DFT results

r²SCAN+rVV10 run on triclinic C6H11AlCl2O in P-1, #2 finished: electric field gradient Vzz at Al = 2.27 ×10²¹ V/m², electric field gradient asymmetry η at the aluminum nucleus = 0.04, magnitude of the Al quadrupole coupling constant = 8.03 MHz, frequency of the uppermost Al NQR line = 2.41 MHz, electric field gradient Vzz at O = 12.8 ×10²¹ V/m², electric field gradient asymmetry η at the oxygen nucleus = 0.71
PET-OMAD-S (machine-learned potential) run on cubic BaSrAgBi in F-43m, #216 (remark: without LO-TO splitting) finished: ω_max(Γ) = 97 1/cm
r²SCAN+rVV10 and r²SCAN run on rhombohedral Sb2TeS2 in R3m, #160 finished: wavenumber ν̃ of the most intense IR line = 77 1/cm, absolute infrared intensity of the most intense band = 4376 km/mol, infrared intensity sum = 6075 km/mol, highest polar LO phonon frequency = 254 1/cm
r2SCAN run on orthorhombic BaSrSn in Pnma, #62, (100) face finished: surface energy γ = 0.52 J/m^2
r2SCAN run on HfRhAu2 in P4/mmm finished: wavenumber of the lowest-lying optical phonon at the Brillouin zone centre (negative if imaginary) = 72.86 1/cm
HSE06 run on orthorhombic NbIrRhPt in Pmmm, #47 finished: wavenumber of the lowest-lying optical phonon at the Brillouin zone centre (negative if imaginary) = 117.7 1/cm
HSE06 run on tetragonal ThOSe (thorium oxyselenide) in P4/nmm, #129, H interstitial finished: (+1/-1) defect level above the top of the valence band = 1.31 eV, (+1/-1) defect level below the bottom of the conduction band = 0.30 eV
r2SCAN run on monoclinic Ni2Ir in C2/m, #12 finished: ρλ along the worst axis = 10.4 ×10⁻¹⁶ Ω m², spin polarization of the current = 23 %
AM05 run on hP12-WB2 in P63/mmc finished: elastic stiffness constant C33 = 741 GPa, elastic stiffness constant C44 = 248 GPa, elastic stiffness constant C66 = 234 GPa
r²SCAN with HSE06 band edges run on monoclinic RhSnS in P2_1/c, #14, Rh vacancy defect (remark: further charges may be stable) finished: unpaired electron count at charge +1 = 0.00, unpaired electron count at charge 0 = 1
r²SCAN with HSE06 band edges run on tetragonal CuIn2PS2 in I-4m2, #119, N-on-S substitution, at the allowed chemical potentials that minimize its formation energy (remark: further charges may be stable) finished: defect formation energy of the 0 charge state for EF at the valence band edge = 2.91 eV, defect formation energy of the -1 charge state for EF at the valence band edge = 3.39 eV
HSE06 run on rhombohedral Ca4VO5 in R-3m, #166 finished: calculated lowest direct bandgap = 2.66 eV
r2SCAN run on tetragonal Li2BeTiO4 in I-4, #82 finished: energy separation between the two highest valence bands = 0.08 eV
r2SCAN run on orthorhombic LaSbS2F2 in Pmn2_1, #31, +2.25% equibiaxial strain in (001), other strain components zero finished: wavenumber of the lowest-lying optical phonon at the Brillouin zone centre (negative if imaginary) = -86.76 1/cm, average electronic part of the relative permittivity = 5.463, long-wavelength refractive index n∞ averaged over polarisation directions = 2.337
r²SCAN with HSE06 band edges run on triclinic KLi4NbO5 in P-1, #2, Ba-on-K substitution, at the allowed chemical potentials that minimize its formation energy finished: defect formation energy of the +1 charge state for EF at the valence band edge = -3.37 eV, defect formation energy of the 0 charge state for EF at the valence band edge = 1.34 eV
r2SCAN run on SrB2O4 in Pbcn, at 300 K finished: isochoric heat capacity per unit volume = 2.04 MJ/(m³ K)
r2SCAN run on monoclinic AuRhS2 in C2/c, #15 finished: vibrational free energy at 50 K = 42 meV per atom, vibrational free energy at 100 K = 38 meV per atom, vibrational free energy at 200 K = 22 meV per atom, vibrational free energy at 298 K = -4 meV per atom, vibrational free energy at 600 K = -125 meV per atom, vibrational free energy at 1000 K = -343 meV per atom
r2SCAN run on Ho5SiS5 in Cm finished: bulk modulus K = 73 GPa
r2SCAN run on cubic Nb12Sn2GeSb in Fm-3, #202 finished: crystallographic density Dx = 8.81 g/cm3, crystal binding energy relative to isolated atoms = 5.92 eV per atom, DOS at the Fermi level = 1.054 per eV per atom
r²SCAN with HSE06 band edges run on beta-NaFeO2-type magnesium tin nitride, Sn vacancy defect, chemical potential limit: equilibrium with host decomposition phases finished: defect formation energy of the +4 charge state for EF at the valence band edge = 2.73 eV, defect formation energy of the +3 charge state for EF at the valence band edge = 2.71 eV, defect formation energy of the +2 charge state for EF at the valence band edge = 3.13 eV, defect formation energy of the 0 charge state for EF at the valence band edge = 6.04 eV, defect formation energy of the -1 charge state for EF at the valence band edge = 8.67 eV, defect formation energy of the -2 charge state for EF at the valence band edge = 11.38 eV
PBEsol run on orthorhombic Ti3Sn, (010) face, slab thickness = 10.4 Å finished: surface energy γ = 1.75 J/m^2
r²SCAN+rVV10 run on monoclinic BaAu4As2 in C2/m, #12 finished: density of electronic states at εF = 0.25 per eV per atom
r²SCAN+rVV10 run on Hf0.73Al0.27O0.932N0.622 glass (remark: a learned potential made the glass) finished: harmonic vibrational heat capacity per unit mass at 500 K = 0.346 J g⁻¹ K⁻¹, harmonic vibrational heat capacity per unit mass at 600 K = 0.359 J g⁻¹ K⁻¹
PBEsol run on K2NaAlF6 in Fm-3m finished: wavenumber of the lowest-lying optical phonon at the Brillouin zone centre (negative if imaginary) = 33.51 1/cm
r2SCAN run on Al substituting for In at the TiN(001)/InP(001) interface, 0.72 × 10¹⁴ atoms per square centimeter (remark: the Fermi level reaches a band edge; an idealized interface; this method failed its lab check on Si and Ge) finished: electron Schottky barrier height shift, doped minus undoped = 0.01 eV
r2SCAN run on tetragonal TiMo2B2 in P4/mbm, #127, (211) face finished: WF = 4.05 eV
r2SCAN run on rhombohedral Sc3ZrRu4 in R-3m, #166 finished: real permittivity ε′ at 633 nm = 7.9, imaginary part of the dielectric function at 633 nm = 14
r²SCAN+rVV10 run on orthorhombic Rb2Au2SeS in Amm2, #38 finished: number of electrons in occupied 4p states per Rb atom = 6.0, VBM-referenced center of mass of the occupied Rb 4p partial DOS = -11.07 eV, number of electrons in occupied 5d states per Au atom = 9.6, VBM-referenced center of mass of the occupied Au 5d partial DOS = -3.42 eV, number of electrons in occupied 4p states per Se atom = 4.9, VBM-referenced center of mass of the occupied Se 4p partial DOS = -2.40 eV
r²SCAN+U run on monoclinic RbUCl5 in C2/c, #15 finished: energy above the convex hull = 27 meV per atom, crystallographic density Dx = 3.29 g/cm3
r²SCAN+rVV10 run on orthorhombic Zr2Al3 in Fdd2, #43, (010) face finished: surface energy γ = 2.26 J/m^2
r2SCAN run on hexagonal Ba3SrNb2O9 in P6_3/mmc, #194 finished: n-type DOS effective mass = 3.4 m0, effective density of states for electrons at T = 300 K = 1.6e+20 per cm³, spacing of the two lowest CBs = 0.00 eV, effective mass of a hole (m*h) = 3.1 m0, density of states effective mass of holes = 3.8 m0, Nv at 300 K = 1.8e+20 per cm³
r2SCAN run on tetragonal Hf5MnRh4 in P4/mmm, #123 finished: number of electrons in occupied 5d states per Hf atom = 2.9, centre of gravity of the occupied Hf 5d states with respect to the Fermi energy = -3.09 eV, number of electrons in occupied 3d states per Mn atom = 6.0, centre of gravity of the occupied Mn 3d states with respect to the Fermi energy = -1.46 eV, number of electrons in occupied 4d states per Rh atom = 8.3, centre of gravity of the occupied Rh 4d states with respect to the Fermi energy = -3.50 eV